Computed values

At the HSE06 level, germanium phosphide [No. 164] shows a calculated bandgap in the monolayer limit of 2.07 eV.

According to r2SCAN+rVV10, Y4C2Se [No. 166] has a zz component of the C electric-field-gradient tensor in its principal axis system of 0.48 ×10²¹ V/m², a η_Q(C) of 0.00, a zz component of the Se electric-field-gradient tensor in its principal axis system of 4.86 ×10²¹ V/m² and a η_Q(Se) of 0.00.

At the r2SCAN+rVV10 level, amorphous zirconium aluminum oxide (Al/(Zr+Al) = 0.47) (remark: a learned potential made the glass) shows a harmonic lattice specific heat C_V at 500 K of 0.671 J/(g K) and a harmonic lattice specific heat C_V at 600 K of 0.699 J/(g K).

At the r²SCAN level, the 121Sb Mössbauer spectrum of ScCoSb [F-43m] shows an isomeric shift of Sb referred to InSb of 2.46 mm/s, a Sb quadrupole coupling constant of 0.52 mm/s, a zz component of the Sb electric-field-gradient tensor in its principal axis system of -1.20 ×10²¹ V/m² and a η_Q(Sb) of 0.00.

According to r²SCAN, La4O4Se3 [No. 38] (remark: signs depend on the cell's orientation) has a piezoelectric stress coefficient e15 of 1.47 C/m², a piezoelectric stress coefficient e24 of -0.01 C/m², a piezoelectric stress coefficient e31 of 0.23 C/m², a piezoelectric stress coefficient e32 of -0.04 C/m² and a piezoelectric stress coefficient e33 of 0.04 C/m².

At the r2SCAN+U+rVV10 level, Li2WBr6 [No. 148] shows a formation energy from the elements of -1.1 eV atom⁻¹.

At the r2SCAN+SOC level, Hf5CN4 [No. 87] (at 6 GPa) shows a density of states within about 0.2 eV of the Fermi energy of 0.254 states/eV per atom.

At the r²SCAN level, Sc4SnN2S [P-6m2] shows a product of resistivity and electron mean free path along the least favourable axis of 174 ×10⁻¹⁶ Ω m².

At the r2SCAN+rVV10 level, amorphous tin indium silicon gallium oxide (In/(Sn+In+Si+Ga) = 0.18, Si/(Sn+In+Si+Ga) = 0.18, Ga/(Sn+In+Si+Ga) = 0.14) (remark: a learned potential made the glass) shows a mean Born effective charge of gallium of 3.03 e, a mean Born effective charge of indium of 3.42 e, a mean Born effective charge of oxygen of -1.99 e, a mean Born effective charge of silicon of 3.37 e and a mean Born effective charge of tin of 4.01 e.

At the HSE06 level, Ra2OCl2 [No. 72] shows a calculated minimum direct energy gap of 4.36 eV, a calculated SOC-corrected band gap of 4.15 eV and a calculated lowest direct bandgap including spin-orbit interaction of 4.27 eV.

At the HSE06 level, nitrogen replacing oxygen in α-La2WO6 (Wyckoff position 2a (0, 0.45, 0.54)) shows a transition level ε(3+/2+) measured from the VBM of 1.02 eV and a transition level ε(3+/2+) measured down from the CBM of 3.32 eV.

According to r²SCAN, CaNiCu4 [No. 187] has a formation energy from the elements of -0.1 eV atom⁻¹.